[HSE03] silver copper sulfide (P6_3/mmc): lowest optical phonon at the zone centre (negative if imaginary) = 17.05 cm⁻¹
[r2SCAN] CsO8PmSe2 (P-3): mean electron effective mass = 0.63 electron masses
[r2SCAN] Pd2SnY2 (Cmmm): field gradient Vzz (Y) = 1.36 ×10²¹ V/m², field gradient's asymmetry (Y) = 0.94, field gradient Vzz (Pd) = 13.7 ×10²¹ V/m², field gradient's asymmetry (Pd) = 0.77, quadrupole coupling size (Pd) = 218 MHz, highest NQR line (Pd) = 59.9 MHz
[r²SCAN+rVV10] AsSc5Te5 (C2/m): density = 5.44 g/cm³, energy above competing phases = 44 meV/atom, cohesive energy = 4.78 eV/atom, states at Fermi level = 0.43 per eV per atom
[r²SCAN+U] F6MgMnZn (P-31c): mean electron effective mass = 0.53 electron masses
[HSE06 + SOC] CuAu-ordered copper indium sulfide: undoped Seebeck coefficient (a, 600 K) = -615 μV/K, undoped Seebeck coefficient (a, 900 K) = -376 μV/K, undoped Seebeck coefficient (c, 600 K) = -670 μV/K, undoped Seebeck coefficient (c, 900 K) = -426 μV/K
[r2SCAN] 6H-Ba3HoO9Ru2: highest phonon frequency = 797 cm-1, mean phonon frequency = 294 cm-1, Debye temperature of the mean phonon frequency = 564 K, widest phonon gap = 56 cm-1, zero point energy = 54.7 meV/atom, isochoric specific heat at 298 K = 0.332 J/(g K)
[r2SCAN] Cd2OS (Cm): bulk modulus = 68 GPa
[r²SCAN+rVV10 with HSE06 band edges] cubic potassium fluoride (100) covered by tetragonal CaGeN2(001): valence offset (film less substrate) = 3.95 eV, conduction offset (film less substrate) = -0.439 eV
[HSE06] Ba2LaO6Th (P2_1/c): theoretical gap of one spin = 6.07 eV
[r2SCAN] TaPt4Zn3 (P4/mmm): bulk modulus = 208 GPa
[r2SCAN] AsFMgSr (P4/nmm): isochoric specific heat at 298 K = 0.447 J/(g K)